First-principles data

r2SCAN predicts that CaHf3N4 (P63/mmc) has a volume of the conventional unit cell of 195.8 Å³ and a number of formula units Z of 2.